| Compound | Space group | Case | Method | Computed band gap [eV] |
|---|---|---|---|---|
| AgInGeS4 | I-4 | - | HSE06 | 2.7 |
| MgBeZn4S6 | Cm | +2% strain along [100], no Poisson relaxation | GW (G0W0 from HSE06) | 4.4 |
| AmSb | Fm-3m | - | r2SCAN+rVV10 | 0.0 |
| Na2CuVF7 | Pnma | - | r2SCAN+U | 0.5 |